MACE-MPA-0 (machine-learned potential) predicts that Pt3TiHf (Cmcm, orthorhombic) has a unit cell volume of 339.6 Å³, a number of atoms in the cell of 20 and a volume per atom of 16.98 Å³.